Calculated properties

- beta-Si3N4 (P63/m), O on N's site next to interstitial O: r2SCAN acceptor ionization energy (-/0) 0.78 eV, transition level (3-/-) above E$_v$ 4.95 eV